{"formula": "Tl3CeSb3Se8", "sg": "R-3m", "xc": "r²SCAN+rVV10", "unit-cell volume (hexagonal axes) [Å³]": 1346, "number of formula units Z": 3}
{"formula": "Zr₂MnFeRu₄", "sg": "I4/mmm, tetragonal", "xc": "r2SCAN", "unit-cell volume (Z = 2) [Å³]": 245.4}
{"formula": "RuSbAs", "sg": "Pmn2₁, orthorhombic", "xc": "PET-OMat-S (machine-learned potential)", "unit-cell volume [Å³]": 116.7, "number of formula units Z": 2}
{"formula": "Sr₃Mn₂N₄", "sg": "C2, monoclinic", "xc": "r²SCAN+rVV10", "unit-cell volume (Z = 4) [Å³]": 547.6}
{"formula": "BaMnGe", "sg": "P4/nmm", "xc": "r2SCAN", "remark": "doubtful: it relaxed to a cell whose proportions differ from the given one's by over 8%", "unit-cell volume [Å³]": 192.6, "number of formula units Z": 2}
{"formula": "ZnCN₂", "sg": "C2/m, monoclinic", "xc": "r2SCAN", "unit-cell volume [Å³]": 84.97, "number of formula units Z": 2}
{"formula": "CaPt2Al", "sg": "P4/mmm", "xc": "MS-PBEl", "unit-cell volume (4 atoms) [Å³]": 68.48}
{"formula": "Tl3WO7", "sg": "Cmcm", "xc": "r2SCAN", "unit-cell volume [Å³]": 610.3, "number of formula units Z": 4}
{"formula": "ZrVCo", "sg": "Imma", "xc": "PBEsol", "unit-cell volume (Z = 4) [Å³]": 174.5}
{"formula": "HfZr₂PdNi₃Sb₄", "sg": "Pm, monoclinic", "xc": "r2SCAN", "unit-cell volume (11 atoms) [Å³]": 212.7, "volume per atom [Å³]": 19.34}
{"formula": "Sr₂PdZnSi₆", "sg": "Cm, monoclinic", "xc": "PET-OMat-S (machine-learned potential)", "unit-cell volume [Å³]": 384.7, "number of formula units Z": 2}
{"formula": "cubic Laves phase PuAl₂", "xc": "PBEsol", "remark": "not the ground state", "unit-cell volume (24 atoms) [Å³]": 460.3}